Computed values

r2SCAN+U predicts that BaMnO2Cl in Cmcm has a me* along c of 1.0 m_e and an electron effective mass along a of 5.6 m_e. DFT-r2SCAN gives AlSiAs3 in Pnma an electron effective mass along a of 0.21 m_e, a me* along c of 0.29 m_e and a me* along b of 0.37 m_e.